Computed values

## HgZnS2 [Pnma]
r²SCAN+rVV10 results
unit-cell volume: 349.4 Å³
number of atoms in the cell: 16

## HfTiAg [I4mm]
MACE-MPA-0 (machine-learned potential) results
volume of the unit cell: 113.7 Å³
number of formula units Z: 2
volume per atom: 18.96 Å³

## La3Y2ScO6 [C2/m]
MACE-MPA-0 (machine-learned potential) results
unit cell volume: 498.6 Å³
number of atoms in the cell: 24
volume per atom: 20.77 Å³

## Sc6SbSe5 [C2/m]
r2SCAN results
unit-cell volume (Z = 2): 509.0 Å³
volume per atom: 21.21 Å³

## LaIr2Zn2 [I4/mmm]
SOGGA results
cell volume V: 179.0 Å³
number of formula units Z: 2

## CsAlSe2 [Ama2]
r2SCAN results
unit cell volume: 620.6 Å³
number of formula units Z: 4

## Rb2HgGeSe4 [I-42m]
AM05 results
unit cell volume (Z = 2): 487.9 Å³
volume per atom: 30.49 Å³

## MgHf12InGe4C6 [P-6]
r2SCAN results
cell volume V (Z = 1): 394.8 Å³
volume per atom: 16.45 Å³

## Co3NiCu3 [Imm2]
r2SCAN results
unit-cell volume (14 atoms): 154.5 Å³

## B2 RuV [Pm-3m]
LDA results
cell volume V: 25.64 Å³
number of formula units Z: 1

## K4SnPb3Br12 [I4/m]
r2SCAN results
unit cell volume: 1521 Å³
number of formula units Z: 2
volume per atom: 38.03 Å³

## Ga3P2Sb [I-4m2]
PBEsol results
volume of the conventional unit cell: 272.2 Å³
number of formula units Z: 2

## CsSmCdSe3 [Cmcm]
vdW-DF-cx results
cell volume V (24 atoms): 751.9 Å³
volume per atom: 31.33 Å³

## Ga3Al2SbN3As3 [P31m]
r2SCAN results
unit cell volume: 208.7 Å³
number of atoms in the cell: 12

## Rb2GdThO3N [Pm]
r²SCAN+rVV10 results
volume of the unit cell (Z = 1): 149.5 Å³
volume per atom: 18.69 Å³

## Sn5SSe2Te2 [Imm2]
PET-MAD-S 1.6 (machine-learned potential) results
volume of the unit cell: 589.5 Å³
number of formula units Z: 2

## Ca6Te5Se [C2/m]
r²SCAN+rVV10 results
unit cell volume (24 atoms): 741.6 Å³
volume per atom: 30.90 Å³

## TaW2Si6 [C222]
PBE results
cell volume V: 251.7 Å³
number of atoms in the cell: 18
volume per atom: 13.98 Å³

## LaCu3 [Pnma]
r2SCAN results
cell volume (16 atoms): 280.6 Å³

## CuMnRhO6 [P-31c]
r2SCAN results
unit cell volume (18 atoms): 175.3 Å³

## K3NpCl7 [Cm]
r²SCAN+U results
unit cell volume: 712.1 Å³
number of formula units Z: 2
volume per atom: 32.37 Å³

## Li8SnO6 [R-3]
LDA results
unit cell volume (hexagonal axes, 45 atoms): 385.7 Å³

## NiIn2 [I4/mcm]
r²SCAN+rVV10 results
volume of the conventional unit cell (12 atoms): 217.7 Å³
volume per atom: 18.14 Å³

## Ca2VO4Cl [Pbcm]
r2SCAN results
conventional cell volume (32 atoms): 494.7 Å³
volume per atom: 15.46 Å³

## Li2HgZnF8 [C2/m]
r2SCAN results
unit cell volume: 280.3 Å³
number of formula units Z: 2

## Ta4AlSiC2 [P-6m2]
r2SCAN results
unit cell volume: 111.8 Å³
number of atoms in the cell: 8

## CsFeCr2O8 [P-3]
r²SCAN+U results
cell volume V: 200.4 Å³
number of formula units Z: 1

## Fe2Co4ZnAl [P4/mmm]
r2SCAN results
unit-cell volume: 90.96 Å³
number of formula units Z: 1
volume per atom: 11.37 Å³

## InAl2P2As [I-4m2]
PBEsol+D3 results
unit cell volume: 273.8 Å³
number of atoms in the cell: 12

## GaSb3O6 [P-1]
r2SCAN results
volume of the conventional unit cell: 332.6 Å³
number of atoms in the cell: 20
volume per atom: 16.63 Å³

## VIr2B2 [Cc]
r2SCAN results
unit cell volume: 215.6 Å³
number of formula units Z: 4

## Cs2PdF4 [P4/mmm]
r2SCAN results
unit-cell volume: 172.0 Å³
number of atoms in the cell: 7
volume per atom: 24.57 Å³